Simulation summary

## Zn₈S₆TeSe (No. 6)
r2SCAN meta-GGA results
unit cell volume (16 atoms): 335.6 Å³

## SnTe₂ (No. 43)
PET-OMat-S (machine-learned potential) results
unit cell volume: 3294 Å³
number of formula units Z: 24

## PtB₂ (No. 59)
rSCAN results
unit cell volume: 59.70 Å³
number of atoms in the cell: 6

## CsTiTa₂W₈Si₂₂N₄₄ (No. 6)
r2SCAN meta-GGA results
unit cell volume: 1048 Å³
number of atoms in the cell: 78

## SrPdH₄ (No. 71)
DFT (PBEsol) results
unit cell volume (12 atoms): 142.0 Å³

## Sc₄N (No. 166)
r2SCAN meta-GGA results
unit cell volume (hexagonal axes, Z = 9): 871.2 Å³

## orthorhombic HoCoO₃
DFT-LDA results
unit cell volume: 192.8 Å³
number of atoms in the cell: 20

## RbAcS₂ (No. 166)
r2SCAN+rVV10 results
unit cell volume (hexagonal axes, Z = 3): 389.8 Å³

## TaNiCo₄ (No. 216)
DFT (PBEsol) results
unit cell volume (24 atoms): 274.5 Å³
volume per atom: 11.44 Å³

## CoFe (Cmmm)
DFT (PBEsol) results
unit cell volume: 43.59 Å³
number of formula units Z: 2
volume per atom: 10.90 Å³

## CaMg₂Al₂ (No. 139)
PET-OMat-S (machine-learned potential) results
unit cell volume (10 atoms): 241.9 Å³
volume per atom: 24.19 Å³

## Mg4Fe9Cu2Cd3Al10 (Pmmm)
r2SCAN+rVV10 results
unit cell volume (28 atoms): 402.9 Å³
volume per atom: 14.39 Å³